DFT results

triclinic barium tetraphosphate (Ba3P4O13) (P-1)
functional: PBE
volume of the unit cell (20 atoms): 337.8 Å³

Sc2S3 (Fddd)
functional: r²SCAN+rVV10
volume of the unit cell: 1684 Å³
number of formula units Z: 16
volume per atom: 21.05 Å³

ramsdellite TiO2 (Pnma)
functional: B3LYP
volume of the unit cell: 140.3 Å³
number of atoms in the cell: 12

ThCr2Si2-type Rh2BaAs2
functional: r2SCAN
volume of the unit cell (Z = 2): 214.0 Å³

tetragonal In2AlPBi2 (I-4m2)
functional: PBEsol
volume of the unit cell: 376.8 Å³
number of formula units Z: 2

tetragonal MgBa2Cl4I2 (I4/mmm)
functional: MACE-MPA-0 (machine-learned potential)
volume of the unit cell: 683.7 Å³
number of formula units Z: 2
volume per atom: 37.98 Å³

trigonal ordered ZnS0.25Se0.75 (P3m1)
functional: PBEsol
volume of the unit cell (8 atoms): 172.5 Å³
volume per atom: 21.56 Å³

beta-ferrous sulphate
functional: revTPSS
volume of the unit cell: 287.8 Å³
number of formula units Z: 4

trigonal GaIn2N3 (P3m1)
functional: PET-OMat-S (machine-learned potential)
volume of the unit cell (Z = 2): 175.7 Å³

trigonal ordered LuCuSe0.5S1.5 (P3m1)
functional: r2SCAN
volume of the unit cell: 159.8 Å³
number of atoms in the cell: 8

trigonal ordered ZnS0.75Se0.25 (P3m1)
functional: r2SCAN
volume of the unit cell: 162.8 Å³
number of atoms in the cell: 8
volume per atom: 20.35 Å³

Mg3S2Se (R3)
functional: PET-MAD-S 1.6+D3(BJ) (machine-learned potential)
volume of the unit cell (hexagonal axes, 36 atoms): 845.4 Å³
volume per atom: 23.48 Å³